DFT results

SrCr$_{2}$SnO$_{6}$ (R3, rhombohedral) / r²SCAN+U / energy above hull (E$_{hull}$): 97 meV/atom / density: 5.87 g/cm³ / ΔH$_{f}$ (incl. SOC): -2.373 eV atom⁻¹
58.7Al$_{2}$O$_{3}$·30.2SiO$_{2}$·11.1TiO$_{2}$ glass / DFT (r2SCAN) (remark: a learned potential made the glass) / theoretical band gap including tail states: 2.920 eV
Cu$_{2}$InRuO$_{6}$ (P-1, triclinic) / DFT (r2SCAN) / effective electron mass at 20° to the [10−1] direction: 2.0 mₑ / effective electron mass at 6° to the [1−11] direction: 2.5 mₑ / effective electron mass at 19° to the [011] direction: 6.6 mₑ
K$_{2}$SbB$_{3}$O$_{8}$ (P2$_{1}$/c, monoclinic), at 600 kelvin / DFT (r2SCAN) / lattice thermal conductivity along the a axis: 1.1 W/mK / κ$_{ph}$ ∥ b: 0.86 W/mK / κ$_{lat}$ (c axis): 0.76 W/mK
β-trigermanium tetranitride (P6$_{3}$/m, hexagonal), N 1s core electrons, reference: TiN, in space group 225 / DFT (r2SCAN) / core-level binding energy referenced to the VBM: 396.29 eV / core-level binding energy shift: -0.88 eV / core-level shift excluding final-state screening: -2.05 eV / screening correction to the initial-state core-level shift: 1.17 eV
Mn$_{5}$CrO$_{12}$ (C2/m, monoclinic) / r²SCAN+U+rVV10 / elastic stiffness C11: 349 GPa / elastic stiffness C12: 106 GPa / elastic stiffness C13: 19.8 GPa / elastic stiffness C22: 349 GPa / elastic stiffness C23: 19.9 GPa / elastic stiffness C33: 48.6 GPa
TmTl(100) (Pm-3m)/GeSb$_{2}$Te$_{4}$(0001) (R-3m), fit 2 / r²SCAN+rVV10 / shortest interatomic distance across the interface: 2.95 Å / dipole potential step across the interface: -0.854 eV
dipotassium tetrachloroplatinate (P4/mmm, tetragonal), at 300 kelvin / r²SCAN+rVV10 / 50% thermal conductivity accumulation frequency at 100 nm grain size: 38 cm^-1 / 90% thermal conductivity accumulation frequency at 100 nm grain size: 120 cm^-1